[PBEsol+DMFT] Sr2MnZnO2SeS (P3m1), 2 + 2 superlattice: maximum dynamically screened moment of a d shell in the paramagnetic state = 4.783 Bohr magnetons, highest instantaneous on-site magnetic moment of the d electrons = 4.806 Bohr magnetons
[r2SCAN] Au1 Ba7 Pd4 (Cm): Ba 5p orbital occupancy per atom = 6.0, Ba 5p-band center vs. E_F (occupied states) = -14.18 eV, Pd 4d orbital occupancy per atom = 9.7, Pd 4d-band center vs. E_F (occupied states) = -2.69 eV, Au 5d orbital occupancy per atom = 9.8, Au 5d-band center vs. E_F (occupied states) = -4.85 eV